DFT results

crystal & space group & case & method & remark & result \\
\hline
WPd$_{3}$ & I4/mmm, no. 139 & +1% uniaxial strain along [110] & hybrid DFT (HSE06) & - & lowest zone-center optical phonon frequency (negative if imaginary) 112.7 1/cm \\
Li$_{2}$CAs$_{2}$ & I4/mmm, no. 139 & - & DFT-PBEsol & doubtful & reciprocal of the direction-averaged inverse hole effective mass 0.194 m_e \\
β-Ga$_{2}$Se$_{3}$ & Cc, no. 9 & antisite Ga on the Se sublattice (GaSe), site 4a at 0.13 0.41 0.36 & r2SCAN with HSE06 band edges & further charges may be stable & ZPL position for hole capture by a center of charge 0 1.26 eV; Franck–Condon relaxation energy on hole trapping by the 0 charge state 0.34 eV; mean phonon energy E$_{ph}$ for capture of a hole by the 0 charge state 18 meV; classical energy barrier for hole capture by multiphonon emission at charge 0 0.63 eV; luminescence band maximum for radiative capture of a hole by the defect with charge 0 0.92 eV; emission bandwidth at 300 K for hole capture by a center of charge 0 0.32 eV \\
Y$_{3}$Au$_{2}$Al$_{3}$ & P-62m, no. 189 & - & DFT (r2SCAN) & - & formation enthalpy -0.66 eV/atom \\
CaGe$_{4}$O$_{9}$ & C2, no. 5 & -1% biaxial strain in the (010) plane & DFT-PBEsol & - & low-frequency dielectric constant 13.5 \\
HfMo3Se2Te6 & P3m1 & - & r2SCAN+rVV10 & - & lowest zone-center optical phonon frequency (negative if imaginary) 13.57 1/cm \\
Pb$_{3}$Sn$_{2}$S$_{4}$Se & R3m, no. 160 & +1.6% biaxial strain in the (0001) plane & DFT (r2SCAN) & - & lowest zone-center optical phonon frequency (negative if imaginary) -66.65 1/cm \\
CaAu & Cmcm & (001) surface, ending in CaAu over CaAu & DFT (r2SCAN) & - & outward relaxation of surface Ca atoms relative to the slab center -0.06 Å; outward relaxation of surface Au atoms relative to the slab center -0.12 Å \\
ScZrRuRh & P4mm & - & DFT-PBEsol & - & compression modulus 170 GPa \\
tetragonal W$_{5}$Si$_{3}$ & - & dilute limit of Co doping & DFT (r2SCAN) & it replaces Si & ΔH$_{soln}$ (at solute saturation) 0.14 eV; volume difference relative to the pure host -0.9 Å³ per solute atom \\
LiTaO$_{3}$ & Pnma, no. 62 & electron carriers & HSE06 with spin–orbit coupling & - & thermopower at 900 K for a doping level of 1e+18 cm⁻³ -646 μV/K; thermopower at 900 K for a doping level of 1e+19 cm⁻³ -448 μV/K; thermopower at 900 K for a doping level of 1e+20 cm⁻³ -255 μV/K; thermopower at 900 K for a doping level of 1e+21 cm⁻³ -96 μV/K \\
ordered GeTe$_{0.5}$Se$_{0.5}$ & R-3m, no. 166 & - & r2SCAN with spin–orbit coupling & The undoped crystal's own electrons and holes change the coefficient by 10 μV/K or more up to 10¹⁸ per cm³ at 600 K and up to 10¹⁹ at 900 K, and the second set's often at heavier doping and lower temperature too. Those values hang on the gap, and on giving electrons and holes the same relaxation time. r2SCAN usually makes a gap too narrow. HSE06 gives these bands a gap of 0.44 eV & Seebeck coefficient at zero doping and T = 300 K 188 μV/K; Seebeck coefficient at zero doping and T = 600 K 92 μV/K; Seebeck coefficient at zero doping and T = 900 K 45 μV/K \\
ScZrSn & P4/nmm, no. 129 & - & DFT (r2SCAN) & - & size of the Zr NMR quadrupolar coupling C$_{Q}$ 3.47 MHz; position of the highest-frequency peak in the zirconium NQR spectrum 1.04 MHz; Sn-site V$_{zz}$ -3.72 ×10²¹ V/m²; asymmetry parameter η of the Sn EFG tensor 0.00 \\
LaNbRu$_{2}$ & P4/mmm, no. 123 & - & DFT (r2SCAN) & - & R(450 nm) 53 %; R(550 nm) 57 %; R(633 nm) 58 %; R(650 nm) 60 % \\
La$_{4}$Rh$_{2}$I & R-3m, no. 166 & - & r2SCAN+rVV10 & - & interband contribution to ε$_{2}$ at 0.5 eV 34; interband contribution to ε$_{2}$ at 0.75 eV 27; interband contribution to ε$_{2}$ at 1 eV 28; interband contribution to ε$_{2}$ at 1.25 eV 27; interband contribution to ε$_{2}$ at 1.5 eV 16; interband contribution to ε$_{2}$ at 2 eV 10 \\
Sr3MoN4 & C2/c & - & hybrid DFT (HSE06) & - & formation enthalpy -0.93 eV/atom \\